Simulation summary

r2SCAN with HSE06 band edges gives V$_\text{S}$ in ordered Mg$_{0.8}$Cd$_{0.2}$S (space group #119) (4f site at (0, 0.5, 0.05)) an emission FWHM at 300 K for hole capture in charge state +1 of 0.60 eV.
r2SCAN+rVV10 with HSE06 band edges gives Nb$_\text{Hf}$ in HfSnS$_3$ (space group #62) an emission FWHM at 300 K for hole capture in charge state 0 of 0.30 eV.
r2SCAN+rVV10 with HSE06 band edges predicts that O$_\text{I}$ in Ba$_3$S$_4$I$_2$ (space group #15) (remark: further charges may be stable) has a full width at half maximum of the emission band at 300 K for electron capture at charge 0 of 0.41 eV.
r2SCAN with HSE06 band edges predicts that O$_\text{F}$ in DyOF (space group #166) has a full width at half maximum of the emission band at 300 K for electron capture at charge 0 of 0.70 eV.
r2SCAN with HSE06 band edges predicts that O vacancy in Sr2MgMoO6 (space group I4/m) (site 8h at 0.22 0.29 0) (remark: further charges may be stable) has an emission FWHM at 300 K for hole capture in charge state +1 of 0.63 eV.
hybrid DFT (HSE06) gives Bi$_\text{Pb}$ in ordered PbZr$_{0.5}$Ti$_{0.5}$O$_3$ (space group #160) (Wyckoff position 3a (0, 0, 0.5)) an emission FWHM at 300 K for hole capture in charge state 0 of 0.69 eV.
r2SCAN with HSE06 band edges predicts that O$_\text{i}$ in RbYO$_2$ (space group #166) (remark: further charges may be stable) has an emission FWHM at 300 K for hole capture in charge state -2 of 0.67 eV.
r2SCAN with HSE06 band edges predicts that Tm on the K site in KTaP<sub>2</sub>O<sub>6</sub>(P<sub>2</sub>O<sub>7</sub>) (space group P2<sub>1</sub>2<sub>1</sub>2<sub>1</sub>) (remark: further charges may be stable) has an emission FWHM at 300 K for hole capture in charge state +1 of 0.79 eV.
r2SCAN with HSE06 band edges predicts that La$_\text{Sr}$ in monoclinic double perovskite Sr$_2$CaMoO$_6$ (remark: further charges may be stable; Its formation energy is below zero at every Fermi level, so either the crystal takes up this defect in bulk, or a competing phase that would limit it isn't listed) has an emission FWHM at 300 K for hole capture in charge state 0 of 0.63 eV.
r2SCAN with HSE06 band edges predicts that Pb vacancy in Rb2Li14Pb3O14 (space group Immm) (site 4i at 0 0 0.23) has a full width at half maximum of the emission band at 300 K for electron capture at charge +1 of 0.63 eV.
r2SCAN with HSE06 band edges gives N$_\text{S}$ in Na$_2$Ba$_2$UO$_2$S$_4$ (space group #2) (Wyckoff site 2i, x = 0.1, y = 0.2, z = 0.62) a full width at half maximum of the emission band at 300 K for electron capture at charge 0 of 0.45 eV.
r2SCAN with HSE06 band edges gives Sm$_\text{Ga}$ in hexagonal Ga$_2$S$_3$ (Wyckoff position 6a (0.01, 0.33, 0)) a full width at half maximum of the emission band at 300 K for electron capture at charge +1 of 0.46 eV.
r2SCAN with HSE06 band edges gives V$_\text{Ba}$ in BaLa$_2$ZnO$_5$ (space group #140) (remark: further charges may be stable) a full width at half maximum of the emission band at 300 K for electron capture at charge -1 of 0.59 eV.
r2SCAN with HSE06 band edges predicts that Ge on Mg's site in MgGeO3 (space group Pbca) (site 8c at 0.15 0.12 0.16) (remark: further charges may be stable) has an emission FWHM at 300 K for hole capture in charge state 0 of 0.72 eV.
r2SCAN with HSE06 band edges predicts that S$_\text{O}$ in Li$_4$UO$_5$ (space group #87) (8h site at (0.09, 0.71, 0)) has a full width at half maximum of the emission band at 300 K for electron capture at charge +1 of 0.54 eV.
r2SCAN with HSE06 band edges predicts that N$_\text{S}$ in Sr$_2$ZnS$_3$ (space group #62) (Wyckoff site 4c, atomic coordinates 0.01, 0.25, 0.4) has a full width at half maximum of the emission band at 300 K for electron capture at charge 0 of 0.48 eV.